[HSE06+D3] rhombohedral Bi2TeS2 (space group R3m): calculated direct band gap = 0.90 eV, mass density = 7.52 g/cm³, E_hull (compound itself excluded from the hull) = 24 meV per atom
[HSE06 hybrid DFT] rhombohedral Ba2CePoO6 (space group R-3): calculated direct band gap = 2.86 eV, calculated energy gap including spin-orbit interaction = 2.43 eV, calculated smallest same-k valence-to-conduction gap with SOC = 2.75 eV
[HSE06 hybrid DFT] trigonal BaTiV2O8 (space group P-3m1): calculated direct band gap = 3.76 eV, calculated energy gap including spin-orbit interaction = 3.75 eV
[HSE06 hybrid DFT] triclinic CuNi2Ti3(PO4)6 (space group P1): calculated direct band gap = 3.46 eV
[HSE06 hybrid DFT] KGeTaS5 (space group P-1): calculated direct band gap = 1.67 eV, calculated energy gap including spin-orbit interaction = 1.66 eV, calculated smallest same-k valence-to-conduction gap with SOC = 1.66 eV
[HSE06 hybrid DFT] Ni(BF4)F (space group C2/c): calculated direct band gap = 5.81 eV
[HSE06 hybrid DFT] monoclinic Na2Co2TeO6: calculated direct band gap = 3.00 eV, calculated energy gap including spin-orbit interaction = 3.00 eV
[HSE06 hybrid DFT] monoclinic BaIn2Si3O10 (space group P21/m): calculated direct band gap = 4.94 eV, calculated energy gap including spin-orbit interaction = 4.91 eV
[HSE06 hybrid DFT] monoclinic LaAlS3 (space group P21/c): calculated direct band gap = 2.66 eV, calculated energy gap including spin-orbit interaction = 2.56 eV
[HSE06 hybrid DFT] triclinic C10H14N2O4S (space group P-1): calculated direct band gap = 4.14 eV, calculated energy gap including spin-orbit interaction = 4.12 eV
[HSE06 hybrid DFT] monoclinic Mg2Ni3O8 (space group C2/m): calculated direct band gap = 2.70 eV, calculated energy gap including spin-orbit interaction = 2.59 eV
[r2SCAN meta-GGA] PrNdO2(CN2) (space group P3m1) (remark: 4f levels left out): calculated direct band gap = 4.10 eV